Ba2Nb2O7 (P21), Na substituting for Ba (12-fold site), 1 in 8 / DFT-PBEsol (remark: doubtful: it relaxed to a cell whose proportions differ from the given one's by over 8%) / net spin moment of the cell 0.332 μB / largest spin moment on one atom 0.041 μB
Al$_2$MgGeN$_4$ (No. 121) / hybrid DFT (HSE06) / calculated least direct gap 4.71 eV / calculated band gap with spin-orbit coupling 4.70 eV
CeGeSi (No. 109) / DFT (r2SCAN) / density 6.13 g/cm³ / energy above competing phases 49 meV/atom / cohesive energy 4.81 eV/atom / states at Fermi level 0.73 per eV per atom
ScInF6 (R-3), (01-12) surface, ending in half a plane of F over 2 F and ScIn / DFT (r2SCAN) / outer atoms move out from slab middle (F) -0.04 Å
RhCuCa$_3$O$_6$ (No. 15), temp. 600 K / DFT (r2SCAN) / frequency below which heat is carried in 100 nm grains (50%) 79 cm-1 / frequency below which heat is carried in 100 nm grains (90%) 264 cm-1
CoLa$_2$Si (No. 160), gadolinium incorporated on the lanthanum sublattice (GdLa) (site 1 of 2), substituted fraction x = 1/14 / DFT-PBEsol / lattice constant a 4.032 Å / lattice constant c 22.52 Å / mean distance from the doped site to its 6 nearest neighbours 2.899 Å / change in volume per atom -0.898 %
CuW$_2$Ta$_2$ (No. 139) / r2SCAN+rVV10 (remark: doubtful: it includes the strain energy of another functional's geometry) / formation energy 0.07 eV per atom
IrCd$_2$Na$_2$O$_6$ (No. 12) / DFT (r2SCAN) / distance to the next valence band of its spin 0.14 eV
Ge$_2$S$_3$ (No. 62), mobile electrons / HSE06 with spin–orbit coupling / highest power factor over relaxation time (300 K) 21 ×10¹⁰ W/(m K² s) / highest power factor over relaxation time (600 K) 43 ×10¹⁰ W/(m K² s) / highest power factor over relaxation time (900 K) 59 ×10¹⁰ W/(m K² s)
Zn$_2$CdS$_3$ (No. 156), biaxially strained by +2.4% in the (11$\bar{2}$0) plane / DFT (LDA) / hole mass (harmonic mean over directions) 0.402 m_e / energy relative to the unstrained cell 9.685 meV/atom / mean in-plane stress, positive in tension 3.202 GPa
MoCo2Pt (I-4m2) / DFT (r2SCAN) / colour CIELAB (L*) 83 / colour CIELAB (a*) -2 / colour CIELAB (b*) -3 / colour CIELAB (C*) 3
AlCdAgTe$_3$ (No. 8) / PET-OMat-S+D3(BJ) (machine-learned potential) / lowest optical phonon at the zone centre (negative if imaginary) 23.08 cm⁻¹
TaMoN2 (P-6) / r2SCAN+SOC / density of states within about 0.4 eV of the Fermi level 0.438 states/eV per atom
Pt$_6$MnTa (No. 123) / r2SCAN+DMFT at 600 K with a fixed double counting / magnetic ions' share of the states at the poorer edge of the gap by DMFT, taken as 0 if there is no gap or a wide band sets it 0.00 % / mean lasting moment of the Mn atoms by DMFT 4.12 μB
V$_2$NbTi$_2$B$_6$ (No. 65) / DFT (r2SCAN) / nearest neighbours (B–B) 1.79 Å / nearest neighbours (V–B) 2.29 Å / nearest neighbours (Ti–B) 2.31 Å / nearest neighbours (Nb–B) 2.39 Å
Ag$_4$P$_2$S$_7$ (No. 15) / DFT (r2SCAN) / highest phonon frequency 597 cm-1 / highest longitudinal phonon frequency at gamma 591 cm-1 / mean phonon frequency 212 cm-1 / Debye temperature of the mean phonon frequency 406 K / widest phonon gap 84 cm-1 / zero point energy 39.4 meV/atom
Hf$_3$GeO$_8$ (No. 215), chlorine incorporated on the oxygen sublattice (ClO), Wyck. 4e, frac. coords 0.2 0.2 0.2, defect's lowest-energy growth limit / r2SCAN with HSE06 band edges (remark: further charges may be stable) / formation energy with Fermi level in mid gap 2.48 eV
Zr$_3$Ba$_2$S$_8$ (No. 12) / r2SCAN+rVV10 / mean phonon frequency (Ba) 88 cm-1 / mean phonon frequency (Zr) 153 cm-1 / mean phonon frequency (S) 228 cm-1
Ti$_4$Sr$_3$BaO$_{12}$ (No. 107), oxygen monovacancy (VO), 8c site at fractional coordinates (0.25, 0.25, 0.51), growth optimized for forming this defect / r2SCAN with HSE06 band edges (remark: further charges may be stable; By its imaginary polar vibration the perfect crystal would distort at 0 K, and these numbers are for the undistorted form) / formation energy with Fermi level in mid gap -2.87 eV
Al$_8$LaMg$_3$ (No. 156) / DFT (r2SCAN) (remark: doubtful: the k-mesh, or the interpolation on it, may be too coarse) / lattice constant a 5.556 Å / lattice constant c 8.762 Å
Pt$_2$Mg$_5$La (No. 71) / DFT (r2SCAN) / resistivity times mean free path along worst axis 19.0 ×10⁻¹⁶ Ω m²
hexagonal Li2O2 (P63/mmc) / DFT (r2SCAN) / mean Bader charge (Li) 0.89 e / mean Bader charge (O) -0.89 e
AuAg$_2$F$_3$ (No. 12) / DFT (r2SCAN) / net spin moment (with spin-orbit coupling) 0.65 μB per formula unit
GaFe$_4$Mn (11$\bar{2}$0) (No. 156) / DFT (r2SCAN) / surface energy 1.93 J/m²
ScOBr (Pmmn) / r2SCAN+rVV10 / bulk modulus 39 GPa
Pu$_3$Rb$_4$O$_{10}$ (No. 14) / r2SCAN+U / other spins edge below the valence band top 1.02 eV / other spins edge above the conduction band bottom 0.60 eV
TiSi$_3$C$_4$ (No. 156) / DFT (r2SCAN) / hole mass (harmonic mean over directions) 0.700 m_e
CaNb(PO4)2 (C2/m) / DFT (r2SCAN) / Neel temperature 5.7 K / mean field temperature 35 K / Curie Weiss temperature -33 K / magnon bandwidth 18 meV / fastest magnon speed 14 km/s
Ag5Zn6Ga (Immm) / DFT (r2SCAN) / mean Bader basin volume (Ag) 17.7 Å³ / mean Bader basin volume (Zn) 13.6 Å³ / mean Bader basin volume (Ga) 16.4 Å³
P63/mmc Ti(10-10) on Pnma SrCaGe(001), fit 3 / r2SCAN+rVV10 / shortest distance across 2.58 Å / interface dipole 1.40 eV
Zr4Zn2O (C2/m) / DFT (r2SCAN) / density 6.93 g/cm³ / energy above competing phases 26 meV/atom / states at Fermi level 0.87 per eV per atom
InLaO (No. 129) / DFT (r2SCAN) / ratio of the second-greatest to the greatest of the three principal plasma energies 1 / share of sunlight that a flat surface absorbs 43 % / transmittance of daylight through a film 200 nm thick 0.00 % / plasmonic quality −ε1/ε2 at 555 nm 0.15 / reflectance at 555 nm 60 % / contrast of the reflectance between polarisations at 555 nm 29 points